Calculations on KTmCl₄ in C2/c with r2SCAN+rVV10 (remark: 4f levels left out) yield an E_hull of 47 meV/atom and a ρ of 3.07 g/cm3. With r2SCAN meta-GGA, we obtain for CdCuAs in I4₁md a mean density of states in a window of roughly ±0.2 eV centred on EF of 0.290 states/eV per atom. With GFN1-xTB (tight binding), we obtain for Mo2S3Se in R3m (remark: doubtful: it relaxed to a cell whose proportions differ from the given one's by over 8%) a calculated HOMO-LUMO energy gap ΔEHL of 0.108 eV. With r2SCAN+rVV10, we obtain for Y₈SiBi₃Te₄ in R3̄m an interband ε2 at 0.5 eV of 1.7, an interband ε2 at 0.75 eV of 2.0, an interband ε2 at 1 eV of 1.5, an interband ε2 at 1.25 eV of 2.3, an interband ε2 at 1.5 eV of 5.1 and an interband ε2 at 2 eV of 9.0. With PET-MAD-S 1.6 (machine-learned potential), we obtain for BaAgCl₆ in R3̄m a mean atomic volume of 26 Å³/atom. Calculations on NiTeO3 in Pnma with r2SCAN+U yield a free energy of adsorption ΔG_ads of OH of 1.48 eV. Calculations on ZnGeO3 in Amm2 with WC yield a calculated electronic band gap of 1.5 eV. With r2SCAN meta-GGA, we obtain for HfTiSn in P4/nmm a mean atomic volume of 21 Å³/atom. With r2SCAN meta-GGA, we obtain for Pd₅CdAl₄ in P4/mmm a DOS at the Fermi level of 0.31 per eV per atom. Calculations on V on Sb's site in Ag3SbSe2S2 in C2 (in the growth that favours it most) with r2SCAN+rVV10 with HSE06 band edges yield an E_form (EF at midgap) of 0.39 eV. Calculations on MoMn₄Ru in F4̄3m with r2SCAN meta-GGA yield a total magnetic moment per atom of 0.0 μB/atom. With DFT (PBEsol), we obtain for Fe substituting for Ni (site 3 of 5) in TaMn3Ni12 in P4/mmm (4.17% Fe) a unit-cell parameter a of 3.549 Å, a unit-cell parameter c of 14.10 Å, an average of the 12 shortest interatomic distances from the doping site of 2.500 Å and a per-atom volume change ΔV/V0 of 0.131 %. With r2SCAN shifted to the HSE06 gap, we obtain for BaTa2O6 in Pbam a n(0) of 2.06, an electronic contribution to the dielectric constant of 4.26, a real part of the complex refractive index at 589 nm of 2.11, a double refraction at long wavelengths of 0.101, an optical birefringence at 589 nm of 0.119 and a constringence of 32. With r2SCAN meta-GGA, we obtain for ScZr₂NbC₄ in Cmmm a shear modulus G of 173 GPa and a Young's modulus of 416 GPa. Calculations on Ho₂Te₅O₁₃ in P1̄ with r2SCAN+rVV10 yield a me* of 1.30 m_0. Calculations on cubic NaBr (100) with a hexagonal Cr₂AlC (101̄0) overlayer with r2SCAN+rVV10 yield a minimum atom–atom distance between film and substrate of 2.61 Å and an interfacial dipole shift of 0.70 eV.